Computed values

[r2SCAN+U shifted to the HSE06 gap] Cr1 Li1 O14 P4 V1 in P1, triclinic: n∞ = 1.76, electronic part of the relative permittivity (εel) = 3.09, index of refraction at 589 nm = 1.81, birefringence in the long-wavelength limit = 0.064, Δn(589 nm) = 0.080, νd = 14
[r2SCAN shifted to the HSE06 gap] RbGdTe2O8 in C2/c: n∞ = 1.92, electronic part of the relative permittivity (εel) = 3.68, index of refraction at 589 nm = 1.96, birefringence in the long-wavelength limit = 0.027, Δn(589 nm) = 0.035, νd = 34
[r2SCAN shifted to the HSE06 gap] KCuAsO4 in I-4: n∞ = 1.68, electronic part of the relative permittivity (εel) = 2.83, index of refraction at 589 nm = 1.72, birefringence in the long-wavelength limit = 0.079, Δn(589 nm) = 0.088, νd = 23
[r2SCAN+rVV10 shifted to the HSE06 gap] C7H12N2O6 in P21, monoclinic: n∞ = 1.68, electronic part of the relative permittivity (εel) = 2.82, index of refraction at 589 nm = 1.72, birefringence in the long-wavelength limit = 0.280, Δn(589 nm) = 0.316, νd = 23
[r2SCAN+rVV10 shifted to the HSE06 gap] Br6 K1 Np1 Tl2 in P21/c, monoclinic: n∞ = 1.86, electronic part of the relative permittivity (εel) = 3.48, index of refraction at 589 nm = 1.91, birefringence in the long-wavelength limit = 0.050, Δn(589 nm) = 0.056, νd = 30
[r2SCAN shifted to the HSE06 gap] Ir1 Mn1 Si1 Ti1 in F-43m, cubic: n∞ = 4.25, electronic part of the relative permittivity (εel) = 18.0, index of refraction at 589 nm = 4.96, E_onset (direct absorption, α = 1/μm) = 2.28 eV, computed onset energy in excess of the band gap Eg = 0.99 eV, E_onset (direct absorption, α = 10/μm) = 2.60 eV
[r2SCAN+U shifted to the HSE06 gap] Cr1 Li4 Nb1 O6 in C2, monoclinic: n∞ = 2.01, electronic part of the relative permittivity (εel) = 4.04, index of refraction at 589 nm = 2.05, birefringence in the long-wavelength limit = 0.103, Δn(589 nm) = 0.115, νd = 31
[r2SCAN+U shifted to the HSE06 gap] Mg1 O10 V5 in P1, triclinic: n∞ = 2.69, electronic part of the relative permittivity (εel) = 7.23, index of refraction at 589 nm = 2.25, birefringence in the long-wavelength limit = 0.785, Δn(589 nm) = 0.692, E_onset (direct absorption, α = 1/μm) = 1.48 eV
[r2SCAN+rVV10 shifted to the HSE06 gap] C8H24As6BiN2RbS12 in R-3, rhombohedral: n∞ = 2.32, electronic part of the relative permittivity (εel) = 5.38, index of refraction at 589 nm = 2.49, birefringence in the long-wavelength limit = 0.281, Δn(589 nm) = 0.362, νd = 9.3
[r2SCAN+U shifted to the HSE06 gap] Cr1 F3 in R-3c, rhombohedral: n∞ = 1.60, electronic part of the relative permittivity (εel) = 2.55, index of refraction at 589 nm = 1.61, birefringence in the long-wavelength limit = 0.013, Δn(589 nm) = 0.014, νd = 53; vs measured: refractive index 1.582 (at 589 nm, along c)
[r2SCAN shifted to the HSE06 gap] Li2 O3 Pa1 in Cmmm, orthorhombic: n∞ = 1.95, electronic part of the relative permittivity (εel) = 3.81, index of refraction at 589 nm = 2.12, birefringence in the long-wavelength limit = 0.104, Δn(589 nm) = 0.076, E_onset (direct absorption, α = 1/μm) = 1.91 eV
[r2SCAN+U shifted to the HSE06 gap] Ra2NbMoO6 in Fm-3m: n∞ = 2.44, electronic part of the relative permittivity (εel) = 5.97, index of refraction at 589 nm = 2.76, E_onset (direct absorption, α = 1/μm) = 2.56 eV, computed onset energy in excess of the band gap Eg = 1.18 eV, E_onset (direct absorption, α = 10/μm) = 2.66 eV